First-principles data

With r2SCAN+D3(BJ)-ATM, we obtain for MgAl$_2$Se$_2$S$_2$ [P2] a hole effective mass (harmonic mean over directions) of 0.996 m0, a max. Γ phonon freq. (computed cell) of 467.8 cm⁻¹ and a mixing energy relative to MgAl$_2$Se$_4$ and MgAl$_2$S$_4$ in the P-42m structure of 3.093 meV atom⁻¹. With r2SCAN, we obtain for Ba$_3$GeSe$_5$ [I4/mcm] a hole effective mass (harmonic mean over directions) of 0.600 m0. With optB86b-vdW, we obtain for PbCd$_2$SSe$_2$ [Cm] (on the lattice of HgCd2SSe2) a hole effective mass (harmonic mean over directions) of 0.873 m0. Calculations on Cd2K2STeSe [Cm, #8] (under biaxial strain of +1.5% in the (001) plane) with r2SCAN (remark: doubtful) yield a hole effective mass (harmonic mean over directions) of 0.594 m0. With r2SCAN, we obtain for La$_2$Sc$_3$In$_2$N$_7$ [R3m] a hole effective mass (harmonic mean over directions) of 0.774 m0. With r2SCAN+D3(BJ), we obtain for ordered AlSe$_{0.5}$S$_{0.5}$ [P-6m2] a hole effective mass (harmonic mean over directions) of 0.598 m0. With r2SCAN+D4, we obtain for Mg5Se2Te3 [I-4m2] (remark: doubtful) a hole effective mass (harmonic mean over directions) of 0.586 m0. With r2SCAN, we obtain for B$_5$N$_4$Sb [I-4] a hole effective mass (harmonic mean over directions) of 0.839 m0, a G$_{VRH}$ of 187.7 GPa, a VRH-averaged elastic modulus E of 439.3 GPa, an elastic stiffness coefficient c$_{11}$ of 474.4 GPa and an elastic stiffness coefficient c$_{12}$ of 31.31 GPa. Calculations on C$_2$H$_6$Se$_6$ [P2$_1$/c] (-1% uniaxial strain along [010]) with HSE06+D3 (remark: doubtful) yield a hole effective mass (harmonic mean over directions) of 2.676 m0. Calculations on Tl$_2$HCl [P4/mmm] with r2SCAN yield a hole effective mass (harmonic mean over directions) of 0.330 m0, a G$_{VRH}$ of 6.95 GPa, a VRH-averaged elastic modulus E of 18.86 GPa, an elastic stiffness coefficient c$_{11}$ of 31.16 GPa and an elastic stiffness coefficient c$_{12}$ of 27.56 GPa. Calculations on BaMoO$_4$ [I4$_1$/amd] with LDA (remark: doubtful) yield a hole effective mass (harmonic mean over directions) of 2.724 m0. Calculations on In2Al6As7P [P3m1] with LDA yield a hole effective mass (harmonic mean over directions) of 0.219 m0. Calculations on Ti$_2$Pt$_2$GeC [R3m] with EV93 yield a hole effective mass (harmonic mean over directions) of 0.521 m0. Calculations on Ti$_3$Si$_4$C$_7$ [R3m] (+2.4% biaxial strain in the (0001) plane, other dimensions held) with r2SCAN yield a hole effective mass (harmonic mean over directions) of 0.718 m0, an E$_{strained}$ − E$_{unstrained}$ of 18.81 meV atom⁻¹ and an average of the two in-plane principal stresses (tension taken as positive) of 10.52 GPa. With r2SCAN, we obtain for Al2Se3S2 [Cm] (-1% uniaxial strain along [010]) a hole effective mass (harmonic mean over directions) of 2.167 m0, an E$_{strained}$ − E$_{unstrained}$ of 0.748 meV atom⁻¹ and a stress along the uniaxial loading direction (positive for tension) of -0.973 GPa. With HSE06+D3, we obtain for ordered In0.5Ga0.5AlS2Se [#8] a hole effective mass (harmonic mean over directions) of 0.881 m0 and a mixing energy relative to InAlS$_2$Se and GaAlS$_2$Se in the Cmc21 structure of 5.931 meV atom⁻¹.